Computed values

- clinopyroxene CaMgGe2O6: DFT-r2SCAN average Bader charge of Ca 1.64 e, average Bader charge of Mg 1.77 e, average Bader charge of Ge 2.45 e, average Bader charge of O -1.39 e
- La5YS6 in C2/m: DFT-r2SCAN average Bader charge of La 1.56 e, average Bader charge of Y 1.82 e, average Bader charge of S -1.60 e